DFT results

B3Rh7 (space group P63mc, #186) by DFT (r2SCAN) (remark: metallic, and in good metals electrons carry most of the heat) => bulk modulus divided by modulus of rigidity 3.76, longitudinal speed of sound 5.69 km/s, shear sound velocity 2.52 km/s, mean acoustic wave velocity 2.85 km/s, Debye temp. 375 K, minimal lattice thermal conductivity (k_min) 1.2 W m⁻¹ K⁻¹
Ag4F7Ni (space group P-1, #2) by r2SCAN+U (remark: metallic, and in good metals electrons carry most of the heat) => bulk modulus divided by modulus of rigidity 3.61, longitudinal speed of sound 3.51 km/s, shear sound velocity 1.58 km/s, mean acoustic wave velocity 1.78 km/s, Debye temp. 223 K, minimal lattice thermal conductivity (k_min) 0.66 W m⁻¹ K⁻¹
AgMgSr6 (space group I4/mmm, #139) by DFT (r2SCAN) (remark: metallic, and in good metals electrons carry most of the heat) => bulk modulus divided by modulus of rigidity 1.67, longitudinal speed of sound 3.04 km/s, shear sound velocity 1.76 km/s, mean acoustic wave velocity 1.95 km/s, Debye temp. 164 K, minimal lattice thermal conductivity (k_min) 0.29 W m⁻¹ K⁻¹
perovskite strontium hafnium sulfide by DFT (r2SCAN) => bulk modulus divided by modulus of rigidity 1.67, longitudinal speed of sound 4.47 km/s, shear sound velocity 2.58 km/s, mean acoustic wave velocity 2.86 km/s, Debye temp. 300 K, minimal lattice thermal conductivity (k_min) 0.67 W m⁻¹ K⁻¹